r2SCAN+rVV10 run on Ba2CuGa (R3m) finished: elastic constant C11 = 31.0 GPa, elastic constant C12 = 10.1 GPa, elastic constant C13 = 8.2 GPa, elastic constant C33 = 20.1 GPa, elastic constant C44 = 2.3 GPa, elastic constant C14 = 1.2 GPa
r2SCAN+rVV10 run on Y6SiP2Te3 (C2/m) finished: elastic constant C11 = 169 GPa, elastic constant C12 = 24.5 GPa, elastic constant C13 = 32.0 GPa, elastic constant C22 = 138 GPa, elastic constant C23 = 62.8 GPa, elastic constant C33 = 130 GPa
r2SCAN+rVV10 and r2SCAN run on BaAsSe2 (C2) finished: elastic constant C11 = 67.0 GPa, elastic constant C12 = 12.6 GPa, elastic constant C13 = 20.0 GPa, elastic constant C22 = 72.0 GPa, elastic constant C23 = 11.6 GPa, elastic constant C33 = 58.5 GPa
r²SCAN run on Co3Ni13 (Amm2) finished: elastic constant C44 = 66.9 GPa, elastic constant C55 = 94.0 GPa, elastic constant C66 = 61.9 GPa
r2SCAN+U run on MnNb2O6 (C2/m) finished: elastic constant C46 = -1.8 GPa
r2SCAN+rVV10 run on C10H12O4S (P21) finished: elastic constant C11 = 25.4 GPa, elastic constant C12 = 7.0 GPa, elastic constant C13 = 7.3 GPa, elastic constant C22 = 16.3 GPa, elastic constant C23 = 9.8 GPa, elastic constant C33 = 17.9 GPa
r2SCAN+rVV10 run on As2Se2S (P-1) finished: elastic constant C11 = 127 GPa, elastic constant C12 = 14.0 GPa, elastic constant C13 = 8.6 GPa, elastic constant C22 = 30.9 GPa, elastic constant C23 = 6.8 GPa, elastic constant C33 = 18.7 GPa
r²SCAN run on HfNiGa2 (Cmcm) finished: elastic constant C44 = 72.6 GPa, elastic constant C55 = 129 GPa, elastic constant C66 = 65.3 GPa
r2SCAN+rVV10 run on (C2H6OS)(CHBr3) (Cc) finished: elastic constant C44 = 6.2 GPa, elastic constant C55 = 7.6 GPa, elastic constant C66 = 5.6 GPa, elastic constant C15 = -0.4 GPa, elastic constant C25 = 2.7 GPa, elastic constant C35 = 1.1 GPa
r²SCAN run on Sr3Pd4Ge2 (C2/m) finished: elastic constant C11 = 76.3 GPa, elastic constant C12 = 39.6 GPa, elastic constant C13 = 40.4 GPa, elastic constant C22 = 85.6 GPa, elastic constant C23 = 53.9 GPa, elastic constant C33 = 79.8 GPa
r²SCAN run on EuNi5P3 (Cmcm) finished: elastic constant C11 = 267 GPa, elastic constant C12 = 88.2 GPa, elastic constant C13 = 122 GPa, elastic constant C22 = 311 GPa, elastic constant C23 = 106 GPa, elastic constant C33 = 263 GPa
r2SCAN+rVV10 run on C16H12N2O4PbS (P-1) finished: elastic constant C44 = 9.8 GPa, elastic constant C55 = 8.5 GPa, elastic constant C66 = 9.6 GPa, elastic constant C14 = -0.7 GPa, elastic constant C15 = 0.6 GPa, elastic constant C16 = 2.3 GPa
r²SCAN run on CaLa2RhO6 (P21/c) finished: elastic constant C46 = 7.3 GPa
r2SCAN+rVV10 run on NaAuTe (P63/mmc) finished: elastic constant C11 = 108 GPa, elastic constant C12 = 76.0 GPa, elastic constant C13 = 13.6 GPa, elastic constant C33 = 31.1 GPa, elastic constant C44 = 7.2 GPa
r²SCAN run on Hf2Fe2RhIrAl2 (P-4m2) finished: elastic constant C11 = 374 GPa, elastic constant C12 = 122 GPa, elastic constant C13 = 126 GPa, elastic constant C33 = 370 GPa, elastic constant C44 = 126 GPa, elastic constant C66 = 122 GPa
r²SCAN run on Mn2Pd9In (P4/mmm) finished: elastic constant C11 = 200 GPa, elastic constant C12 = 143 GPa, elastic constant C13 = 143 GPa, elastic constant C33 = 196 GPa, elastic constant C44 = 78.0 GPa, elastic constant C66 = 75.5 GPa
r²SCAN run on LaAu3Si2 (C2/m) finished: elastic constant C44 = 20.9 GPa, elastic constant C55 = 53.7 GPa, elastic constant C66 = 22.4 GPa, elastic constant C15 = -16.5 GPa, elastic constant C25 = -9.2 GPa, elastic constant C35 = 2.2 GPa
r²SCAN run on Ca2PtCu (P21/m) finished: elastic constant C11 = 85.6 GPa, elastic constant C12 = 43.4 GPa, elastic constant C13 = 32.6 GPa, elastic constant C22 = 90.9 GPa, elastic constant C23 = 40.0 GPa, elastic constant C33 = 77.3 GPa
r2SCAN+rVV10 run on Ba7B4S13 (C2/c) finished: elastic constant C44 = 18.6 GPa, elastic constant C55 = 23.3 GPa, elastic constant C66 = 17.4 GPa, elastic constant C15 = -2.1 GPa, elastic constant C25 = -1.4 GPa, elastic constant C35 = 0.4 GPa
r2SCAN+rVV10 run on C26H19N3O6 (C2) finished: elastic constant C11 = 28.8 GPa, elastic constant C12 = 10.2 GPa, elastic constant C13 = 9.8 GPa, elastic constant C22 = 36.5 GPa, elastic constant C23 = 4.8 GPa, elastic constant C33 = 16.8 GPa
r²SCAN run on LuCd3 (Cmcm) finished: elastic constant C11 = 85.4 GPa, elastic constant C12 = 52.0 GPa, elastic constant C13 = 50.7 GPa, elastic constant C22 = 107 GPa, elastic constant C23 = 35.9 GPa, elastic constant C33 = 130 GPa
r2SCAN+rVV10 run on GeB2O3F2 (P31m) finished: elastic constant C11 = 279 GPa, elastic constant C12 = 83.5 GPa, elastic constant C13 = 14.6 GPa, elastic constant C33 = 70.4 GPa, elastic constant C44 = 36.7 GPa, elastic constant C15 = 5.2 GPa
r²SCAN run on La2IrPdGe4 (Amm2) finished: elastic constant C11 = 158 GPa, elastic constant C12 = 71.1 GPa, elastic constant C13 = 95.2 GPa, elastic constant C22 = 148 GPa, elastic constant C23 = 69.2 GPa, elastic constant C33 = 172 GPa
r2SCAN+rVV10 run on CAs2O5 (P1) finished: elastic constant C24 = 10.2 GPa, elastic constant C25 = 11.2 GPa, elastic constant C26 = 29.9 GPa, elastic constant C34 = 26.1 GPa, elastic constant C35 = 18.1 GPa, elastic constant C36 = 9.6 GPa